First-principles data

1. La₄B₂CI₅ (C2/m): r2SCAN+rVV10 single-crystal elastic constant C46 -5.9 GPa
2. K₃Pr₂DyTe₆ (C2/m): r2SCAN+rVV10 n(Te 5p) per atom summed over filled states 4.8, VBM-referenced center of mass of the occupied Te 5p partial DOS -1.57 eV
3. CsAcSnS₃ (P2₁/m): r2SCAN+rVV10 NN Sn–S separation 2.51 Å, NN Ac–S separation 2.94 Å, NN Cs–S separation 3.53 Å
4. VMn₅Ga₄ (P4/mmm), (110)-oriented surface, 8.0 Å film: r2SCAN meta-GGA (remark: doubtful: it includes the strain energy of another functional's geometry) E_surf 1.11 J m-2
5. Pd₃Cu₅ (Im-3m): r2SCAN meta-GGA B0 172 GPa
6. Zr₂CoCuGe₂ (P3m1): r2SCAN meta-GGA imaginary part of the dielectric constant due to interband transitions at 0.5 eV 0.87, imaginary part of the dielectric constant due to interband transitions at 0.75 eV 9.6, imaginary part of the dielectric constant due to interband transitions at 1 eV 31, imaginary part of the dielectric constant due to interband transitions at 1.25 eV 23, imaginary part of the dielectric constant due to interband transitions at 1.5 eV 24, imaginary part of the dielectric constant due to interband transitions at 2 eV 26
7. Zn₂WO₄ (C2/c): HSE06 hybrid DFT high-frequency dielectric constant 5.87, optical index n 2.42, birefringence 0.235, normal-incidence reflectance below the band gap 0.173, high-frequency polarizability α∞ 13.8 Å³ per formula unit
8. Y₅S₄Br (I4/m): r2SCAN with the coupling to phonons linear specific heat coefficient γel (r2SCAN, incl. any SOC correction) 22.31 mJ/(mol K²)
9. LaZnSbO (P4/nmm), temperature: 300: r2SCAN meta-GGA proportion of heat-carrying phonon scattering due to four-phonon interactions in an r2SCAN BTE calculation at room temperature 12.0 %, mean free path above which phonons carry half of the heat at room temperature (Boltzmann transport, r²SCAN) 16.1 nm
10. Cu2HgO4 (I41/a), Cu on Hg's site: r2SCAN with HSE06 band edges (0/-) acceptor level above the valence band 1.44 eV
11. ordered AlP₀.₄As₀.₄Sb₀.₂ (I-4m2): HSE06 hybrid DFT calculated band-gap energy 1.54 eV
12. LaTiBi (P4/nmm): r2SCAN meta-GGA rigidity modulus 35 GPa, Young modulus 89 GPa
13. RbLiMoO₄ (rubidium lithium molybdate) (Cc), Li vacancy: r2SCAN with HSE06 band edges number of unpaired electrons in the +1 charge state 0.00, number of unpaired electrons in the 0 charge state 1, number of unpaired electrons in the -1 charge state 0.00
14. NiSe₂ (nickel diselenide) (P-3m1), nanosheet, 5 layers: rVV10 vacuum work function 5.27 eV
15. hexagonal Mn₃Ge: r2SCAN meta-GGA net spin moment 0.66 μB/atom [experiment: Mn3Ge (D0_22, I4/mmm): saturation moment per atom 0.23 μB (298 K, composition Mn3.4Ge)]
16. L12 LuAl₃: r2SCAN meta-GGA rigidity modulus 75.7 GPa, Young modulus 177 GPa, Poisson coefficient 0.17, crystal density 5.91 g cm⁻³, bulk modulus 88.5 GPa, universal anisotropy index (5G_V/GR + KV/KR − 6) 0.00